{"formula": "CdGaAlSTeSe2", "sg": "No. 1", "xc": "r²SCAN", "unit cell volume [Å³]": 189.5, "number of atoms in the cell": 7, "volume per atom [Å³]": 27.08}
{"formula": "CdSn3Te4", "sg": "No. 215", "xc": "r²SCAN", "unit cell volume (Z = 1) [Å³]": 346.2}